First-principles data

Task: estimate the r²SCAN result for thiospinel CuTi2S4 [Fd-3m].
Answer: largest atomic moment 0.31 μB, magnetisation 0.07 T, size of the spin polarisation at Fermi level 55 % and lead of parallel spins over the best other order 7 meV per magnetic atom

Task: estimate the r²SCAN+D4 result for 3R-WSe2 [R3m].
Answer: mean electron mass 0.57 m_e